Simulation summary

formula  space group  functional  result
Li2AgAlAs2  P42/nnm  r²SCAN+rVV10  cell volume V 219.0 Å³; number of formula units Z 2
bcc gold  -  EAM (force field)  cell volume V 34.51 Å³; number of atoms in the cell 2